DFT results

hybrid DFT (HSE06) predicts that the (010) surface plane of monoclinic YSbS3 [P21/m] (6.1 Å film) has an average nearest-neighbour interatomic distance of 2.502 Å, a height difference between the highest and lowest nuclei in the film of 7.400 Å and a shortest interatomic distance of 2.388 Å.

DFT (r2SCAN) predicts that rhombohedral Zr2Ti2CN3 [R-3m] (on the lattice of Hf2Zr2CN3) has an average nearest-neighbour interatomic distance of 2.273 Å and a mean distance d_avg of the 6 nearest atoms from the Ti site of 2.242 Å.

DFT (r2SCAN) predicts that rhombohedral ordered AlAs0.8Sb0.2 [R3m] (on the lattice of Ga5As4Sb) has an average nearest-neighbour interatomic distance of 2.469 Å and a mean distance d_avg of the 4 nearest atoms from the Al site of 2.497 Å.

DFT (r2SCAN) gives the (100) surface of ScPd2Cu [I4/mmm] (6.0 Å film) an average nearest-neighbour interatomic distance of 2.681 Å, a height difference between the highest and lowest nuclei in the film of 4.023 Å and a shortest interatomic distance of 2.657 Å.